{"formula": "Sc3AsTe3", "sg": "P21/m", "case": "T/K = 300", "xc": "r2SCAN+rVV10", "κph ∥ a [W m⁻¹ K⁻¹]": 3.5, "b-axis lattice thermal conductivity [W m⁻¹ K⁻¹]": 6.4, "lattice thermal conductivity along [001] [W m⁻¹ K⁻¹]": 3.5}
{"formula": "wurtzite AlN", "sg": "P63mc", "case": "electrons", "xc": "r2SCAN with spin–orbit coupling", "Seebeck coefficient α for a doping density of 1e+18/cm³ at 600 K [uV/K]": -433, "Seebeck coefficient α for a doping density of 1e+19/cm³ at 600 K [uV/K]": -240, "Seebeck coefficient α for a doping density of 1e+20/cm³ at 600 K [uV/K]": -85}